First-principles data

formula; space group; functional; remark; result
YSc4GaN6; Cmmm; PET-MAD-S 1.6 (machine-learned potential); -; unit-cell volume (24 atoms) 280.3 Å³
Sr2FeCoN4 (strontium iron cobalt nitride); Cmc2_1, No. 36; DFT-PBEsol; -; cell volume (Z = 4) 433.9 Å³
Na2CsNbO4; I-42m; DFT-r2SCAN; -; unit cell volume (16 atoms) 286.6 Å³
Al3 As3 In2 Sb2; Imm2, No. 44; DFT-r2SCAN; -; "cell volume V 549.8 Å³; number of formula units Z 2"
CsCl-type PdCu; -; vdW-DF-cx; -; "unit cell volume 26.20 Å³; number of atoms in the cell 2; volume per atom 13.10 Å³"
B3 C1 Ti2 Zr4; C2, No. 5; WC; -; "volume of the unit cell (20 atoms) 300.9 Å³; volume per atom 15.05 Å³"
MoRu4Co; R3; DFT-r2SCAN; -; "cell volume V (hexagonal axes) 239.5 Å³; number of formula units Z 3"
NaScZrTe4 (sodium scandium zirconium telluride); R3m, No. 160; r²SCAN+rVV10; -; unit cell volume (hexagonal axes, 21 atoms) 614.5 Å³
ordered Sr0.5Ca0.5Bi; P4/mmm, No. 123; r²SCAN+rVV10; -; volume of the unit cell (4 atoms) 128.8 Å³
Th2OsTe (thorium osmium telluride); R-3m, No. 166; r²SCAN+rVV10; -; "conventional cell volume (hexagonal axes) 346.3 Å³; number of formula units Z 3"
NaMnP (sodium manganese phosphide); P4/nmm, No. 129; SevenNet-0 (machine-learned potential); -; "cell volume 102.4 Å³; number of atoms in the cell 6"
Sc2PtSi2; Immm; DFT-r2SCAN; -; "volume of the conventional unit cell 170.6 Å³; number of formula units Z 2; volume per atom 17.06 Å³"
VRuCuAu intermetallic; Pmmm, No. 47; DFT-PBEsol; -; "cell volume 54.41 Å³; number of atoms in the cell 4"
Cd2 Mg3 S3 Se3 Zn1; P31m, No. 157; DFT-PBEsol; -; "unit cell volume (Z = 1) 292.1 Å³; volume per atom 24.34 Å³"
Sr2ZnO3 (strontium zinc oxide); C2/c, No. 15; DFT-r2SCAN; -; unit cell volume (Z = 8) 723.4 Å³
Pb1 Se2 Te2 Zn3; Pm, No. 6; DFT-PBE; -; unit cell volume (Z = 2) 468.5 Å³
C6 Hf1 Mo2 Nb4 Zr1; Pm, No. 6; DFT-r2SCAN; -; "cell volume 175.7 Å³; number of formula units Z 1"
C2 Hf2 N1 Nb1; I4mm, No. 107; DFT-PBEsol; -; volume of the conventional unit cell (12 atoms) 138.7 Å³
CdHgS2 (cadmium mercury sulfide); Pmn2_1, No. 31; PET-OMat-S (machine-learned potential); -; "volume of the unit cell 212.4 Å³; number of formula units Z 2; volume per atom 26.55 Å³"
Ca2SnO4; Pbam; HISS; -; "unit-cell volume 179.7 Å³; number of atoms in the cell 14; volume per atom 12.84 Å³"
Cl1 H1; Pnma, No. 62; rev-vdW-DF2; doubtful: two programs disagree under rev-vdW-DF2; "conventional cell volume 146.9 Å³; number of atoms in the cell 8"
As3 In4 P1; I-42m, No. 121; WC; -; "conventional cell volume 445.6 Å³; number of formula units Z 2"
S1 Sb2 Tl2; R-3m, No. 166; r²SCAN+rVV10; -; "volume of the unit cell (hexagonal axes) 479.4 Å³; number of atoms in the cell 15"
Tl2ThF6 (thallium thorium fluoride); P-62m, No. 189; optB86b-vdW; -; "unit-cell volume (Z = 1) 157.5 Å³; volume per atom 17.50 Å³"
TiWNbC3 (titanium tungsten niobium carbide); P3m1, No. 156; MS2; -; "volume of the conventional unit cell (Z = 1) 62.99 Å³; volume per atom 10.50 Å³"
Au5Ag4Sb; P3m1; DFT-PBEsol; -; "unit cell volume (Z = 1) 198.2 Å³; volume per atom 19.82 Å³"
Ge1 I2 Sc2; R-3m, No. 166; r²SCAN+rVV10; -; conventional cell volume (hexagonal axes, 15 atoms) 423.4 Å³
As1 Ir1 Te1; P2_13, No. 198; DFT-r2SCAN; -; "unit cell volume 238.8 Å³; number of formula units Z 4"
KVMoO6 (potassium vanadium molybdenum oxide); Cm, No. 8; r²SCAN+rVV10; -; unit cell volume (Z = 2) 231.1 Å³
Er6Ni5Si5I; P-6m2; DFT-r2SCAN; -; unit cell volume (Z = 1) 319.6 Å³
BaCaAuTe3; Cmcm; r²SCAN+rVV10; -; "volume of the conventional unit cell 770.9 Å³; number of formula units Z 4; volume per atom 32.12 Å³"
WAlC2 (tungsten aluminum carbide); P3m1, No. 156; DFT-HSE06; -; "unit cell volume (4 atoms) 50.09 Å³; volume per atom 12.52 Å³"